{"formula": "Pd2 Pu1 Si2", "sg": "I4/mmm, no. 139", "xc": "r2SCAN", "E_above_hull [meV per atom]": 0.0, "E_coh [eV atom⁻¹]": 4.99, "N(EF) [per eV per atom]": 0.85, "γ_band [mJ/(mol K²)]": 10.00, "crystallographic density Dx [g/cm^3]": 9.87, "formation enthalpy with spin-orbit coupling [eV atom⁻¹]": -0.831}
{"formula": "MnPt2Cu6", "sg": "C2/m", "xc": "r2SCAN", "E_above_hull [meV per atom]": 47, "E_coh [eV atom⁻¹]": 4.42, "N(EF) [per eV per atom]": 0.32, "γ_band [mJ/(mol K²)]": 6.75, "crystallographic density Dx [g/cm^3]": 12, "formation enthalpy with spin-orbit coupling [eV atom⁻¹]": -0.188}
{"formula": "Au3 Sn1 Sr1", "sg": "I4mm, no. 107", "xc": "r2SCAN", "E_above_hull [meV per atom]": 36, "E_coh [eV atom⁻¹]": 3.60, "N(EF) [per eV per atom]": 0.43, "γ_band [mJ/(mol K²)]": 5.10, "crystallographic density Dx [g/cm^3]": 10.83, "formation enthalpy with spin-orbit coupling [eV atom⁻¹]": -0.532}
{"formula": "As1 Au1 Pd6", "sg": "C2/m, no. 12", "xc": "r2SCAN", "E_above_hull [meV per atom]": 50, "E_coh [eV atom⁻¹]": 4.04, "N(EF) [per eV per atom]": 0.53, "γ_band [mJ/(mol K²)]": 10.00, "crystallographic density Dx [g/cm^3]": 12.26, "formation enthalpy with spin-orbit coupling [eV atom⁻¹]": -0.183}